We ran PBEsol+DMFT on Ni$_{6}$AlTe$_{2}$ (space group I4mm) (-1.5% uniaxial strain along [001]) and found that its coefficient of the T-linear term in the electronic heat capacity is 14.733 mJ/(mol K²).

We ran DFT-r2SCAN on Fe$_{2}$TiGe (space group P4/mmm) and found that its E$_{hull}$ is 127 meV atom⁻¹, its atomization energy per atom is 4.73 eV per atom, its DOS at the Fermi level is 0.47 per eV per atom, its bare linear specific-heat coefficient γ$_{b}$ is 4.48 mJ/(mol K²) and its density is 7.13 g cm⁻³.

When TiCoNiCu (space group Pmmm) is calculated with DFT-r2SCAN, the E$_{hull}$ is 74 meV atom⁻¹, the atomization energy per atom is 4.71 eV per atom, the DOS at the Fermi level is 0.17 per eV per atom, the bare linear specific-heat coefficient γ$_{b}$ is 1.60 mJ/(mol K²) and the density is 8.21 g cm⁻³.

We ran PBEsol+DMFT on a (110)-oriented VCrFe$_{2}$ surface (space group F$\bar{4}$3m) (6.0 Å film) and found that its coefficient of the T-linear term in the electronic heat capacity is 64.32 mJ/(mol K²).